DFT results

When NSe [C2/c] (at 0.5 GPa) is calculated with HSE06+D3(BJ), the computed smallest valence-to-conduction band gap at the same k-point is 2.863 eV.

We ran r²SCAN+rVV10 on C10H10ClNO [P21] and found that its energy above the hull (EAH) is 203 meV per atom, its cohesive energy (E_coh) is 4.93 eV/atom and its ρ is 1.46 g/cc.

We ran r2SCAN on monoclinic Cr3Te2S2 [#12] and found that its E_f is -0.73 eV/atom.

We ran HSE06 + SOC on holes in MgSiAsP [I212121] and found that its Seebeck coefficient at 900 K and a carrier concentration of 1e+18 cm⁻³ is 707 μV/K, its Seebeck coefficient at 900 K and a carrier concentration of 1e+19 cm⁻³ is 510 μV/K, its Seebeck coefficient at 900 K and a carrier concentration of 1e+20 cm⁻³ is 322 μV/K and its Seebeck coefficient at 900 K and a carrier concentration of 1e+21 cm⁻³ is 158 μV/K.

When CaY2Au3In3 [Amm2] is calculated with r2SCAN, the first-neighbor distance r(Au–In) is 2.82 angstrom, the first-neighbor distance r(Y–Au) is 3.06 angstrom and the first-neighbor distance r(Ca–Au) is 3.12 angstrom.

When hexagonal K2Mn3V2O11C [#176] is calculated with r²SCAN+U, the size of the V NMR quadrupolar coupling CQ is 0.933 MHz, the max. NQR freq. (V) is 0.200 MHz, the electric field gradient Vzz at C is 2.92 ×10²¹ V/m² and the electric field gradient asymmetry η at the carbon nucleus is 0.00.

We ran r2SCAN on tetragonal BiMgCa2N [#123] and found that its rms atomic displacement of calcium per Cartesian direction at 298 K is 0.089 angstrom, its rms atomic displacement of magnesium per Cartesian direction at 298 K is 0.117 angstrom, its rms atomic displacement of bismuth per Cartesian direction at 298 K is 0.090 angstrom and its rms atomic displacement of nitrogen per Cartesian direction at 298 K is 0.081 angstrom.

We ran r2SCAN on YCu3Zn2 [P6/mmm] and found that its reflectivity at 450 nm is 46 %, its reflectivity at 550 nm is 65 %, its reflectivity at 633 nm is 75 % and its reflectivity at 650 nm is 77 %.

We ran r²SCAN+rVV10 with HSE06 band edges on a H interstitial (H_i) in monoclinic InAgTeS [#9] (remark: further charges may be stable) and found that its (+/−) transition level above the valence band is 1.09 eV and its (+/−) transition level below the conduction band is 0.06 eV.

Measurements on LaNi5 (P6/mmm) find a bulk modulus of 127 GPa (hexagonal). When CaCu5-type lanthanum pentanickel is calculated with r2SCAN, the K0 is 147 GPa.

We ran r2SCAN on tetragonal Sc3Y2 [#139] and found that its K0 is 46 GPa.

When hexagonal Al3Zr5C [#193] is calculated with r2SCAN, the K0 is 109 GPa.

When monoclinic NpCsBS4 [#11] is calculated with r2SCAN, the average electron effective mass is 8.30 mₑ.

When rhombohedral Pd3NiO8 [#166] is calculated with r2SCAN, the E_f is -0.53 eV/atom.

We ran N12 on Rb2Ag2SeTe [P-6m2] and found that its volume per atom is 32.2 A^3/atom.

When tetragonal InHg2AgSe4 [#121] is calculated with r²SCAN+rVV10, the volume per atom is 28.3 A^3/atom.

When monoclinic Ga2Sr2Ge(0 1 0) surface [#12] (slab thickness = 8.4 Å) is calculated with optPBE-vdW, the workfunction is 3.48 eV.

We ran r²SCAN+rVV10 on monoclinic C6N2Se2S2Cl2 [#14] and found that its second-order elastic constant C11 is 50.5 GPa, its second-order elastic constant C12 is 20.1 GPa, its second-order elastic constant C13 is 8.4 GPa, its second-order elastic constant C22 is 22.3 GPa, its second-order elastic constant C23 is 8.6 GPa and its second-order elastic constant C33 is 46.9 GPa.

We ran r2SCAN on monoclinic Sn2InPd [#11] and found that its g(EF) is 0.41 per eV per atom.

When monoclinic Hf3PbO8 [#3] is calculated with r2SCAN, the average electron effective mass is 1.40 mₑ.

When Sn at the As position (Sn_As) in gallium arsenide is calculated with r²SCAN with HSE06 band edges, the zero-phonon line (ZPL) for electron capture at q = 0 is 0.93 eV, the lattice reorganization energy λ (e⁻ capture, initial q = 0) is 0.12 eV, the mean phonon energy ħω for electron capture at q = 0 is 28 meV, the S (Huang–Rhys, lower bound) for e⁻ capture at q = 0 is 4.3, the classical barrier for nonradiative electron capture in the 0 charge state is 1.34 eV and the emission peak energy for radiative electron capture in charge state 0 is 0.81 eV.

We ran AM05 on cubic AgNa3Cl3Br [#221] (remark: doubtful) and found that its hole effective mass (harmonic mean over directions) is 0.804 mₑ.

When CaScCF [P2/m] is calculated with r2SCAN (remark: the magnetic order is undecided), the largest atomic magnetic moment is 0.08 Bohr magnetons, the saturation magnetisation μ_0M_s is 0.01 T and the absolute DOS spin polarization at EF is 10 %.

When orthorhombic Ga5Co2La [#71] is calculated with PBEsol, the K0 is 101 GPa.

We ran r2SCAN on rhombohedral IrNaF6 [#148] (uniaxially strained by +1.5% along [1-100]) (remark: doubtful: the cells may be in different spin or electronic states, so their differences needn't come from the stated change) and found that its lowest zone-centre optic mode frequency (negative when imaginary) is 79.50 cm⁻¹.

We ran r²SCAN+rVV10 on SnSbP [Pbam] and found that its net magnetic moment μ is 0.00 μB/atom.

We ran r²SCAN with HSE06 band edges on C at the O position (C_O) in Aurivillius-phase W2Bi2O9 [#60] (Wyckoff 8d, x = 0.25, y = 0.01, z = 0.41, optimal growth conditions for forming this defect) (remark: further charges may be stable) and found that its energy of formation for net charge +4 with the electron chemical potential at the VBM is -5.79 eV, its energy of formation for net charge +1 with the electron chemical potential at the VBM is 2.43 eV, its energy of formation for net charge 0 with the electron chemical potential at the VBM is 5.15 eV, its energy of formation for net charge -1 with the electron chemical potential at the VBM is 7.35 eV and its energy of formation for net charge -2 with the electron chemical potential at the VBM is 9.36 eV.

When KScSiS4 [C2/m] is calculated with HSEsol, the computed bandgap energy is 3.01 eV.

When tetragonal CuAgBa2S2F2 [#115] is calculated with r²SCAN shifted to the HSE06 gap, the RI at 589 nm (polarization ⊥ c) is 2.34 and the refractive index along the c axis at 589 nm is 2.22.

We ran r²SCAN+rVV10 on non-crystalline In0.85Si0.15O1.575 (remark: a learned potential made the glass) and found that its mass density is 6.212 g/cc, its Young modulus is 105.006 GPa, its cation coordination number (mean) is 5.421, its average bond length is 2.102 angstrom and its formation energy per atom is -1.986 eV/atom.

We ran BLYP on cubic WNaF6 [#225] and found that its computed bandgap energy is 0.00 eV.

We ran r2SCAN on tetragonal TiAu2Li2S4 [#121] and found that its average high-frequency dielectric constant is 6.307 and its orientationally averaged refractive index in the long-wavelength limit is 2.511.